DFT results

- GeLi2Ni [F-43m, cubic], compare: structure: BEEF-vdW against the same structure BEEF-vdW energy relative to the lower-energy structure reported in its trial 10 meV/atom